Simulation summary

## K3MnSc3Se8 (R-3m)
r2SCAN+rVV10 results
unit cell volume (hexagonal axes): 1192 Å³
number of atoms in the cell: 45

## VPd<sub>3</sub> (P4/mmm)
r²SCAN results
conventional cell volume (4 atoms): 57.56 Å³

## ScWC2 (P63/mmc)
BLYP results
cell volume V: 92.75 Å³
number of atoms in the cell: 8

## fluorite-type AuGa<sub>2</sub>
WC results
unit cell volume: 228.2 Å³
number of atoms in the cell: 12